DFT-r2SCAN run on Li₄MnNiN₂ [Pmma] finished: conventional cell volume = 170.9 Å³, number of atoms in the cell = 16